Simulation summary

FeGa4La in Pmma, no. 51 | r²SCAN | largest spin moment within a sphere: 1.90 μB
F6MoZn in P-31c, no. 163 | r2SCAN+U | largest spin moment within a sphere: 1.13 μB | best other order less best altermagnet: -0.4 meV per magnetic atom
Ni9RhV2 in P4/mmm, no. 123 | r²SCAN | largest spin moment within a sphere: 0.46 μB
V2Pd8Ge in Immm | r²SCAN | largest spin moment within a sphere: 1.68 μB